Nb2Mo4Zn3C3 (C2/c, no. 15) | r2SCAN | E_hull: 95 meV/atom | E_coh per atom: 5.41 eV/atom | DOS(E_F): 0.46 per eV per atom | Sommerfeld constant without mass enhancement: 13.1 mJ/(mol K²) | density ρ: 8.20 g/cm^3
AgGa3(BO3)4 (R32, no. 155) | r2SCAN | E_hull: 86 meV/atom | E_coh per atom: 5.53 eV/atom | DOS(E_F): 0.11 per eV per atom | Sommerfeld constant without mass enhancement: 5.4 mJ/(mol K²) | density ρ: 4.80 g/cm^3
La3Zn (P4/mmm) | r2SCAN | E_hull: 0.0 meV/atom | E_coh per atom: 3.51 eV/atom | DOS(E_F): 0.78 per eV per atom | Sommerfeld constant without mass enhancement: 7.32 mJ/(mol K²) | density ρ: 6.17 g/cm^3
BiCrO4 (Fddd) | r²SCAN+U | E_hull: 69 meV/atom | DOS(E_F): 0.10 per eV per atom | Sommerfeld constant without mass enhancement: 1.44 mJ/(mol K²) | density ρ: 6.37 g/cm^3 | formation energy with SOC: -1.537 eV/atom
Sr2Pd2As (C2/m, no. 12) | r²SCAN+rVV10 | E_hull: 146 meV/atom | E_coh per atom: 3.98 eV/atom | DOS(E_F): 0.43 per eV per atom | Sommerfeld constant without mass enhancement: 5.10 mJ/(mol K²) | density ρ: 6.06 g/cm^3
ScPd4Au (Cmmm) | r2SCAN | E_hull: 17 meV/atom | E_coh per atom: 4.59 eV/atom | DOS(E_F): 0.29 per eV per atom | Sommerfeld constant without mass enhancement: 4.14 mJ/(mol K²) | density ρ: 11.64 g/cm^3 | formation energy with SOC: -0.624 eV/atom
In3AsS2 (Immm, no. 71) | r2SCAN | E_hull: 109 meV/atom | E_coh per atom: 3.15 eV/atom | DOS(E_F): 0.25 per eV per atom | Sommerfeld constant without mass enhancement: 3.60 mJ/(mol K²) | density ρ: 5.96 g/cm^3
Bi2CoO6 (Pnnm) | r²SCAN+U | E_hull: 79 meV/atom | DOS(E_F): 0.27 per eV per atom | Sommerfeld constant without mass enhancement: 5.67 mJ/(mol K²) | density ρ: 7.88 g/cm^3 | formation energy with SOC: -0.953 eV/atom
V2Cr13 (P-1, no. 2) | r2SCAN | E_hull: 14 meV/atom | E_coh per atom: 3.63 eV/atom | DOS(E_F): 0.51 per eV per atom | Sommerfeld constant without mass enhancement: 17.8 mJ/(mol K²) | density ρ: 6.65 g/cm^3
Co6CuGa5 (Immm, no. 71) | r2SCAN | E_hull: 41 meV/atom | E_coh per atom: 3.99 eV/atom | DOS(E_F): 0.37 per eV per atom | Sommerfeld constant without mass enhancement: 10.4 mJ/(mol K²) | density ρ: 9.11 g/cm^3
La2W2N5 (P4/mmm, no. 123) | r2SCAN | E_hull: 5 meV/atom | E_coh per atom: 6.52 eV/atom | DOS(E_F): 0.22 per eV per atom | Sommerfeld constant without mass enhancement: 4.59 mJ/(mol K²) | density ρ: 9.71 g/cm^3 | formation energy with SOC: -1.212 eV/atom
IrPtCu2 (R-3m, no. 166) | r2SCAN | E_hull: 87 meV/atom | E_coh per atom: 5.19 eV/atom | DOS(E_F): 0.89 per eV per atom | Sommerfeld constant without mass enhancement: 8.36 mJ/(mol K²) | density ρ: 15.98 g/cm^3 | formation energy with SOC: -0.046 eV/atom
La6RhIr2 (C2/c) | r2SCAN | E_hull: 29 meV/atom | E_coh per atom: 5.44 eV/atom | DOS(E_F): 0.75 per eV per atom | Sommerfeld constant without mass enhancement: 15.84 mJ/(mol K²) | density ρ: 7.34 g/cm^3 | formation energy with SOC: -0.614 eV/atom
BaCe3S6 (P21/m) | r²SCAN+rVV10 | E_hull: 8 meV/atom | E_coh per atom: 5.71 eV/atom | DOS(E_F): 1.07 per eV per atom | Sommerfeld constant without mass enhancement: 25.1 mJ/(mol K²) | density ρ: 4.69 g/cm^3
Y2NiSi2 (C2/m, no. 12) | r2SCAN | E_hull: 21 meV/atom | E_coh per atom: 5.30 eV/atom | DOS(E_F): 0.46 per eV per atom | Sommerfeld constant without mass enhancement: 5.40 mJ/(mol K²) | density ρ: 5.14 g/cm^3
Au4Sb2Te3 (C2/m, no. 12) | r²SCAN+rVV10 | E_hull: 75 meV/atom | E_coh per atom: 3.17 eV/atom | DOS(E_F): 0.45 per eV per atom | Sommerfeld constant without mass enhancement: 9.54 mJ/(mol K²) | density ρ: 10.85 g/cm^3 | formation energy with SOC: -0.019 eV/atom
BaSrMnCu2As2O2 (I4mm, no. 107) | r2SCAN | E_hull: 15 meV/atom | E_coh per atom: 4.39 eV/atom | DOS(E_F): 0.29 per eV per atom | Sommerfeld constant without mass enhancement: 6.12 mJ/(mol K²) | density ρ: 6.30 g/cm^3
Ti2InAl (P4/mmm, no. 123) | r2SCAN | E_hull: 0.0 meV/atom | E_coh per atom: 4.19 eV/atom | DOS(E_F): 0.72 per eV per atom | Sommerfeld constant without mass enhancement: 6.76 mJ/(mol K²) | density ρ: 5.64 g/cm^3
Zr3MnNi8 (R3m, no. 160) | r2SCAN | E_hull: 12 meV/atom | E_coh per atom: 5.20 eV/atom | DOS(E_F): 0.59 per eV per atom | Sommerfeld constant without mass enhancement: 16.7 mJ/(mol K²) | density ρ: 8.30 g/cm^3
Y2CuAuSi2 (P-6m2, no. 187) | r2SCAN | E_hull: 16 meV/atom | E_coh per atom: 4.96 eV/atom | DOS(E_F): 0.44 per eV per atom | Sommerfeld constant without mass enhancement: 6.30 mJ/(mol K²) | density ρ: 6.93 g/cm^3 | formation energy with SOC: -0.829 eV/atom
SrNi3Au2 (P6/mmm, no. 191) | r2SCAN | E_hull: 209 meV/atom | E_coh per atom: 3.95 eV/atom | DOS(E_F): 0.71 per eV per atom | Sommerfeld constant without mass enhancement: 10.02 mJ/(mol K²) | density ρ: 10.67 g/cm^3 | formation energy with SOC: -0.203 eV/atom
Li3Hg (Fm-3m) | r2SCAN | E_hull: 0.0 meV/atom | E_coh per atom: 1.58 eV/atom | DOS(E_F): 0.39 per eV per atom | Sommerfeld constant without mass enhancement: 3.68 mJ/(mol K²) | density ρ: 5.35 g/cm^3 | formation energy with SOC: -0.317 eV/atom
Y3Zn2Ga (P4/mmm, no. 123) | r2SCAN | E_hull: 32 meV/atom | E_coh per atom: 3.51 eV/atom | DOS(E_F): 0.78 per eV per atom | Sommerfeld constant without mass enhancement: 11.04 mJ/(mol K²) | density ρ: 5.70 g/cm^3
boron (B) (P42/nnm, no. 134) | r2SCAN | E_hull: 97 meV/atom | E_coh per atom: 6.09 eV/atom | DOS(E_F): 0.28 per eV per atom | Sommerfeld constant without mass enhancement: 0.65 mJ/(mol K²) | density ρ: 2.33 g/cm^3; vs lab value: density = 2.31 g/cm³ (α-tetragonal, possibly impurity-stabilised); B (phase not stated): cohesive energy = 582 kJ/mol (enthalpy of atomization at 298 K)